When C16H14N2OS2 (C2) is calculated with r2SCAN+rVV10, the volume of the unit cell is 1539 Å³ and the number of formula units Z is 4. We ran PET-OMat-S (machine-learned potential) on LaY2In3 (P4/mmm) and found that its cell volume (Z = 1) is 168.2 Å³. When K2NaLu3O6 (C2/m) is calculated with r2SCAN, the unit cell volume (Z = 2) is 353.8 Å³. When MnMoN2 (R3m) is calculated with r2SCAN, the unit cell volume (hexagonal axes) is 120.1 Å³, the number of atoms in the cell is 12 and the volume per atom is 10.01 Å³. When LaHfIr2 (P4/mmm) is calculated with HSE06, the unit cell volume (Z = 1) is 79.10 Å³ and the volume per atom is 19.77 Å³. When pyrochlore Tb2Sn2O7 is calculated with r2SCANh, the unit cell volume is 1121 Å³, the number of atoms in the cell is 88 and the volume per atom is 12.74 Å³. We ran r2SCAN on NaH (Fm-3m) and found that its unit cell volume (8 atoms) is 110.4 Å³ and its volume per atom is 13.81 Å³. When HgMg3S3Te (R3m) is calculated with PBEsol, the unit cell volume (hexagonal axes) is 610.2 Å³, the number of atoms in the cell is 24 and the volume per atom is 25.42 Å³. When V4C3 (R-3m) is calculated with vdW-DF-cx, the volume of the unit cell (hexagonal axes) is 202.5 Å³ and the number of atoms in the cell is 21. When BaCaAg (P21/c) is calculated with r2SCAN, the volume of the unit cell is 457.3 Å³ and the number of formula units Z is 4. When Sc3RuGa2Zn3 (P-62m) is calculated with HSE06, the volume of the unit cell is 158.7 Å³ and the number of formula units Z is 1. We ran LDA on PtNi6CuAl8 (Pmmm) and found that its unit-cell volume is 190.5 Å³, its number of formula units Z is 1 and its volume per atom is 11.90 Å³.